Computed values

Task: estimate the r2SCAN with HSE06 band edges result for N on O's site in Ca2ZrTiSi2O10 [P-1] (site 2i at 0.39 0.24 0.57).
Answer: trap depth Ec − Et (3+/2+) 4.59 eV, trap level Et − Ev (2+/1+) 1.93 eV, trap depth Ec − Et (2+/1+) 3.09 eV, trap level Et − Ev (1+/1-) 2.18 eV and trap depth Ec − Et (1+/1-) 2.83 eV

Q: What does DFT-r2SCAN give for Mg14ZrGa [Amm2]?
A: The mean Bader charge on magnesium atoms is 0.52 e, the mean Bader charge on zirconium atoms is -3.94 e and the mean Bader charge on gallium atoms is -2.41 e.

Q: What does DFT-r2SCAN give for La2Au4Zn3Sn [P-4m2]?
A: The electric field gradient Vzz at La is 5.40 ×10²¹ V/m², the EFG asymmetry (La) is 0.33, the absolute value of eQV_zz/h at the lanthanum nucleus is 26.9 MHz, the La NQR frequency ν_NQR (highest line) is 5.70 MHz, the electric field gradient Vzz at Sn is -7.44 ×10²¹ V/m² and the EFG asymmetry (Sn) is 0.00.

Q: What does DFT-r2SCAN give for La5Ni2Ga3 [Cmcm]?
A: The average Bader volume of La is 26.5 Å^3, the average Bader volume of Ni is 17.5 Å^3 and the average Bader volume of Ga is 27.2 Å^3.